Formula  Symmetry  Method  Result
Na3 Np1 O4  Fmmm, #69  r2SCAN+U  sizes of spin moments (with spin-orbit coupling, Np) 1.59 μB
Au1 Br2 Cl2 Rb2  P1̄, #2  r2SCAN+rVV10  sizes of spin moments (with spin-orbit coupling, Au) 0.38 μB
Br6 Cs2 Np1 Tl1  Pmmn, #59  r2SCAN+U  sizes of spin moments (with spin-orbit coupling, Np) 3.63 μB; net spin moment (with spin-orbit coupling) 3.88 μB per formula unit
lithium ytterbium polyphosphate  C2/c, #15  r2SCAN  sizes of spin moments (with spin-orbit coupling, Yb) 0.88 μB; net spin moment (with spin-orbit coupling) 0.91 μB per formula unit
Ba1 Bi1 O6 Ru1  P312, #149  r2SCAN  sizes of spin moments (with spin-orbit coupling, Ru) 1.46 μB
Cu5 Ir1 Zr6  Cmmm, #65  r2SCAN  sizes of spin moments (with spin-orbit coupling, Zr) 0.14 μB; net spin moment (with spin-orbit coupling) 1.65 μB per formula unit
Br2 Pa1 Se1  P2₁/m, #11  r2SCAN+rVV10  sizes of spin moments (with spin-orbit coupling, Pa) 0.86 μB
Ir1 O3 Yb1  Cmcm, #63  r2SCAN  sizes of spin moments (with spin-orbit coupling, Yb) 0.62 μB; sizes of spin moments (with spin-orbit coupling, Ir) 0.11 μB; net spin moment (with spin-orbit coupling) 0.85 μB per formula unit
Ac2 Al1 Cu1 O6  P4/mmm, #123  r2SCAN  sizes of spin moments (with spin-orbit coupling, Cu) 0.78 μB
In1 Pu3 Rb3 S8  R3̄m, #166  r2SCAN+rVV10  sizes of spin moments (with spin-orbit coupling, Pu) 4.32 μB; net spin moment (with spin-orbit coupling) 13.56 μB per formula unit
LuFe₄Cm₃O₁₂  Pm, #6  r2SCAN+U  sizes of spin moments (with spin-orbit coupling, Fe) 3.92 μB; sizes of spin moments (with spin-orbit coupling, Cm) 6.18 μB; net spin moment (with spin-orbit coupling) 6.83 μB per formula unit
PuZrN2Te  P21/m  r2SCAN  sizes of spin moments (with spin-orbit coupling, Pu) 3.47 μB; sizes of spin moments (with spin-orbit coupling, N) 0.09 μB; net spin moment (with spin-orbit coupling) 3.85 μB per formula unit
Cu1 Mn1 Pd1 Pt1  F4̄3m, #216  r2SCAN  sizes of spin moments (with spin-orbit coupling, Mn) 4.03 μB; sizes of spin moments (with spin-orbit coupling, Pd) 0.13 μB; sizes of spin moments (with spin-orbit coupling, Pt) 0.13 μB
Cs2 Np1 S6 Y2  C2/m, #12  r2SCAN+rVV10  sizes of spin moments (with spin-orbit coupling, Np) 2.78 μB
MnPt3Ge  P-1  r2SCAN  sizes of spin moments (with spin-orbit coupling, Mn) 4.11 μB
O6 Sb1 Sr3  R3̄, #148  r2SCAN  sizes of spin moments (with spin-orbit coupling, O) 0.16 μB; net spin moment (with spin-orbit coupling) 1.00 μB per formula unit